MnLaO3 (space group Fdd2); PBE; largest atomic moment: 3.03 μB; magnetisation: 0.00 T; lead of parallel spins over the best other order: -78 meV per magnetic atom [measured: MnLaO3 (orthorhombic, Pnma): ordered moment = 3.7 μB (for Mn, 4.2 K)]
MoEuN3 (space group Pm-3m); PBE; largest atomic moment: 6.42 μB; magnetisation: 1.13 T; size of the spin polarisation at Fermi level: 42 %; lead of parallel spins over the best other order: 12 meV per magnetic atom
NiRhF4 (space group C2/m); r2SCAN+U; largest atomic moment: 1.72 μB; magnetisation: 0.00 T; lead of parallel spins over the best other order: -17 meV per magnetic atom
Au2Ti (space group I4/mmm); r2SCAN; largest atomic moment: 0.65 μB; magnetisation: 0.00 T; size of the spin polarisation at Fermi level: 0.0 %; lead of parallel spins over the best other order: -18 meV per magnetic atom
Mn4V3Sb (space group Im-3m); r2SCAN; largest atomic moment: 3.43 μB; magnetisation: 0.58 T; size of the spin polarisation at Fermi level: 91 %
CaTi2O4-type Fe3O4; r2SCAN; largest atomic moment: 3.69 μB; magnetisation: 0.00 T; size of the spin polarisation at Fermi level: 0.0 %; lead of parallel spins over the best other order: -127 meV per magnetic atom [measured: Fe3O4 (Fd-3m): ordered moment = 3.6 μB (single crystal, for Fe, 298 K, B (octahedral) site, possibly 1.2% Ti, room temperature uncertain); Fe3O4 (spinel, Fd-3m): saturation magnetisation = 0.6 T (298 K)]
Mn3LaSi2 (space group Imma); PBE; largest atomic moment: 2.32 μB; magnetisation: 0.74 T; size of the spin polarisation at Fermi level: 66 %; lead of parallel spins over the best other order: 56 meV per magnetic atom
Fe2ErSi2 (space group I4/mmm); PBE (remark: 4f moments left out); largest atomic moment: 0.45 μB; magnetisation: 0.00 T; size of the spin polarisation at Fermi level: 0.0 %; lead of parallel spins over the best other order: -1 meV per magnetic atom